Computed values

We ran r2SCAN meta-GGA on a dilute Cu solute in Zr3Ge in P42/n and found that its dilute heat of solution of Cu is 0.07 eV, its copper solution energy E_sol at saturation is 0.46 eV, its ΔV per Cu atom is -2.4 Å3 and its ΔH_sol(saturation) − ΔH_sol(elemental reference) is 0.38 eV.
When a dilute Cu solute in ScHfVMo3C6 in P-6c2 is calculated with r2SCAN meta-GGA, the dilute heat of solution of Cu is 3.18 eV, the copper solution energy E_sol at saturation is 3.18 eV, the ΔV per Cu atom is -4.6 Å3 and the ΔH_sol(saturation) − ΔH_sol(elemental reference) is 0.00 eV.
When a dilute Cu solute in ReIr7 in Fm-3m is calculated with r2SCAN meta-GGA, the dilute heat of solution of Cu is -1.16 eV, the copper solution energy E_sol at saturation is -1.16 eV, the ΔV per Cu atom is -2.1 Å3 and the ΔH_sol(saturation) − ΔH_sol(elemental reference) is 0.00 eV.
We ran r2SCAN meta-GGA on a dilute Cu solute in Ti2BN in Cmcm and found that its dilute heat of solution of Cu is 1.78 eV, its copper solution energy E_sol at saturation is 1.81 eV, its ΔV per Cu atom is 7.7 Å3 and its ΔH_sol(saturation) − ΔH_sol(elemental reference) is 0.02 eV.
We ran r2SCAN meta-GGA on a dilute Cu solute in Ti4C3N in I4/mmm and found that its dilute heat of solution of Cu is 2.58 eV, its copper solution energy E_sol at saturation is 2.58 eV, its ΔV per Cu atom is 8.8 Å3 and its ΔH_sol(saturation) − ΔH_sol(elemental reference) is 0.00 eV.